Calculated properties

We ran DFT-r2SCAN on MgAl₆GeP₈ (Pmn2₁, No. 31) and found that its unit cell volume (32 atoms) is 669.4 Å³ and its volume per atom is 20.92 Å³.
When V₈CN₂ (C2/m, No. 12) is calculated with DFT-r2SCAN, the unit cell volume is 247.1 Å³ and the number of atoms in the cell is 22.
We ran DFT-PBEsol on VNiI₂F (C2/m, No. 12) and found that its unit cell volume is 211.1 Å³ and its number of atoms in the cell is 10.
When niobium metal (Im3̄m, No. 229) is calculated with DFT-PBEsol, the unit cell volume is 35.04 Å³, the number of atoms in the cell is 2 and the volume per atom is 17.52 Å³.
When Ca₂Zn₃ (Immm, No. 71) is calculated with DFT (LDA), the unit cell volume (Z = 2) is 207.8 Å³.
When LaIr₂Al₉ (I4₁/amd, No. 141) is calculated with DFT-r2SCAN, the unit cell volume is 801.6 Å³ and the number of atoms in the cell is 48.
We ran DFT-PBEsol on CaCoAuSi₂ (I4̄m2, No. 119) and found that its unit cell volume is 164.5 Å³ and its number of atoms in the cell is 10.
We ran DFT-r2SCAN on CuAgCdSiSe₂Te₂ (Aem2, No. 39) and found that its unit cell volume (Z = 4) is 857.6 Å³ and its volume per atom is 26.80 Å³.
When Cu2InGa5As4S4 (P-4m2) is calculated with DFT-r2SCAN, the unit cell volume is 341.0 Å³ and the number of atoms in the cell is 16.
We ran rev-vdW-DF2 on W2Mo2S3Te5 (Pm) and found that its unit cell volume is 269.7 Å³ and its number of atoms in the cell is 12.
When Cr₂BeB₆ (P6/mmm, No. 191) is calculated with DFT-r2SCAN, the unit cell volume (Z = 1) is 68.49 Å³ and the volume per atom is 7.610 Å³.
When Ta₃Mo₂Ir (Cmmm, No. 65) is calculated with DFT-r2SCAN, the unit cell volume (12 atoms) is 196.9 Å³.
We ran PET-OMat-S (machine-learned potential) on Hf₄Te₃Se (C2, No. 5) and found that its unit cell volume is 362.4 Å³ and its number of formula units Z is 2.
We ran PET-OMAD-S (machine-learned potential) on In2AlGaSb4 (Pm) and found that its unit cell volume is 252.5 Å³, its number of formula units Z is 1 and its volume per atom is 31.56 Å³.
When Na₂SrSbH (P4/mmm, No. 123) is calculated with DFT-r2SCAN, the unit cell volume is 119.4 Å³, the number of atoms in the cell is 5 and the volume per atom is 23.88 Å³.
When wurtzite MgTe (P63mc) is calculated with PET-OMat-S (machine-learned potential), the unit cell volume (Z = 2) is 138.1 Å³ and the volume per atom is 34.52 Å³.
We ran DFT-r2SCAN on Na2ZnO2 (Pbcn) and found that its unit cell volume is 258.4 Å³ and its number of atoms in the cell is 20.
We ran PET-OMAD-S (machine-learned potential) on CuAl₂Se₄ (P4̄2m, No. 111) and found that its unit cell volume is 158.1 Å³ and its number of formula units Z is 1.
We ran EAM (force field) on ZrTaW₈ (P1̄, No. 2) and found that its unit cell volume is 164.7 Å³, its number of atoms in the cell is 10 and its volume per atom is 16.47 Å³.
When ScRuIn5 (P4/mmm) is calculated with rMS-RPBEl, the unit cell volume is 154.5 Å³ and the number of atoms in the cell is 7.
When Fe₂CoNi (P2/m, No. 10) is calculated with DFT-PBE, the unit cell volume is 45.30 Å³ and the number of atoms in the cell is 4.
When Cs₂AgAlF₆ (R3̄m, No. 166) is calculated with DFT-r2SCAN, the unit cell volume (hexagonal axes) is 1042 Å³, the number of formula units Z is 6 and the volume per atom is 17.36 Å³.
When Ti₃NbSi₂Ge₂ (Pmmm, No. 47) is calculated with DFT-PBEsol, the unit cell volume (8 atoms) is 121.5 Å³.
We ran SevenNet-l3i5 (machine-learned potential) on disilicon dinitride oxide (Imm2, No. 44) and found that its unit cell volume (10 atoms) is 122.8 Å³ and its volume per atom is 12.28 Å³.